compound; space group; system; method; remark; relative energy vs. FM start [meV per V atom]
ordered VPtSe2.5Te1.5; P3m1, trigonal; spins antiparallel between neighbouring (0001) planes; LDA; doubtful: it includes the strain energy of another functional's geometry; 0.16